Simulation summary

Crystal & Space group & System & Theory & Remark & Result \\
\hline
Sc-Mg-In compound ScMg3In & R3m, rhombohedral & - & r²SCAN & - & field gradient Vzz (Sc) -1.12 ×10²¹ V/m²; field gradient's asymmetry (Sc) 0.00; quadrupole coupling size (Sc) 5.96 MHz; highest NQR line (Sc) 1.28 MHz; field gradient Vzz (In) 10.0 ×10²¹ V/m²; field gradient's asymmetry (In) 0.01 \\
copper niobium sulfide Cu2Nb3S6 & P3m1, trigonal & - & HSE06 & - & calculated band gap 0.00 eV \\
bcc molybdenum & - & palladium–vacancy pair moving on the molybdenum sublattice & r²SCAN & - & migration barrier (in all three dimensions) 1.47 eV; top of the highest hop in which the guest moves 0.83 eV; activation energy of diffusion 4.02 eV; vacancy formation energy 3.07 eV; solute-vacancy binding energy (positive if they attract) 0.51 eV \\
Sc6P3Se2S & C2/m, monoclinic & - & r²SCAN & - & electrons per atom (filled shells, Sc 3d) 1.9; band centre from the Fermi level (filled shells, Sc 3d) -3.39 eV; electrons per atom (filled shells, P 3p) 4.1; band centre from the Fermi level (filled shells, P 3p) -3.58 eV; electrons per atom (filled shells, Se 4p) 4.8; band centre from the Fermi level (filled shells, Se 4p) -4.72 eV \\
V9GaGeSi & Pmm2, orthorhombic & - & r²SCAN & - & magnetisation 0.22 T; spin polarisation at Fermi level -32 % \\
zinc-blende magnesium sulphide & - & phosphorus on the sulfur site (P_S), at the chemical potential limit most favorable to the defect & r2SCAN with HSE06 band edges & - & formation energy with Fermi level at valence band top (charge 0) 1.74 eV; formation energy with Fermi level at valence band top (charge -1) 3.90 eV \\
KF (100) [Fm-3m] grown on KErS2 (10-14) [R-3m] & - & - & r2SCAN+rVV10 & - & work of separation 0.44 J/m²; shortest distance across 2.22 Å; interface dipole -2.12 eV \\
RuSb2 (010) [Pnnm] grown on AlInAs2 (100) [P-4m2] [zincblende (110)] & - & - & r2SCAN+rVV10 & - & work of separation 1.40 J/m²; shortest distance across 2.58 Å; interface dipole -0.194 eV \\
lutetium scandium titanium oxide LuScTi2O7 & C2, monoclinic & - & PBEsol & doubtful & electron effective mass 3.56 m_e \\
Hf-Nb-Rh compound Hf6NbRh5 & Immm, orthorhombic & - & r²SCAN & - & states at the Fermi level per eV per atom of its element (Hf 5d) 0.56; states at the Fermi level per eV per atom of its element (Nb 4d) 0.51; states at the Fermi level per eV per atom of its element (Rh 4d) 0.56 \\
Zn3(OH)2S2 & Fdd2, orthorhombic & - & r2SCAN+rVV10 & - & density 3.95 g/cm³; energy above competing phases 55 meV/atom; cohesive energy 3.50 eV/atom \\
barium gallium hydride Ba5Ga6H2 & P-3c1, trigonal & - & r²SCAN & - & electron mass (in the ab plane) 1.4 m_e; electron mass (along c) 0.71 m_e \\